{"compound": "TiWMo2Co12", "space_group": "#187", "method": "PBEsol", "calculated band gap Eg [eV]": 0.00}
{"compound": "amorphous Se-Ge-Si (40 at.% Ge and 7 at.% Si, balance Se)", "method": "HSE06", "remark": "a learned potential made the glass", "calculated electronic gap not counting tail states [eV]": 1.997}